{"compound": "SiC (carborundum)", "space_group": "No. 44", "method": "DFT (r2SCAN)", "formation energy per atom [eV per atom]": 0.17, "measured": "SiC (β, cubic, F-43m): formation enthalpy = -65.3 kJ/mol (298 K)"}
{"compound": "Sc2MgSi2", "space_group": "P4/mbm", "method": "DFT (r2SCAN)", "formation energy per atom [eV per atom]": -0.71}
{"compound": "Si2O3(OH)2·3H2O", "space_group": "No. 1", "method": "r2SCAN+rVV10", "formation energy per atom [eV per atom]": -1.70, "measured": "H4SiO4 (phase not stated): formation enthalpy = -1481.1 kJ/mol (298 K)"}
{"compound": "CaTl2Bi", "space_group": "No. 225", "method": "DFT (PBEsol)", "formation energy per atom [eV per atom]": -0.28}
{"compound": "Pb(OH)I (lead hydroxide iodide)", "space_group": "No. 12", "method": "DFT (r2SCAN)", "formation energy per atom [eV per atom]": -1.05}
{"compound": "CdCSe3", "space_group": "No. 167", "method": "SevenNet-l3i5 (machine-learned potential)", "remark": "doubtful: it relaxed to a cell whose proportions differ from the given one's by over 8%", "formation energy per atom [eV per atom]": 0.20}
{"compound": "EuNbO4 (europium orthoniobate)", "space_group": "No. 13", "method": "DFT (r2SCAN)", "formation energy per atom [eV per atom]": -3.15}
{"compound": "CrMnSb2", "space_group": "Pmma", "method": "DFT (PBE)", "formation energy per atom [eV per atom]": 0.06}